{"formula": "Ca₂AsH", "sg": "Cmcm", "xc": "r²SCAN", "least direct gap in r2SCAN, from whose bands the model starts [eV]": 1.62}
{"formula": "ZnCoMg", "sg": "Imma", "xc": "PBEsol+DMFT at 600 K with a fixed double counting", "magnetic ions' share of the states at the poorer edge of the gap by DMFT, taken as 0 if there is no gap or a wide band sets it [%]": 0.0}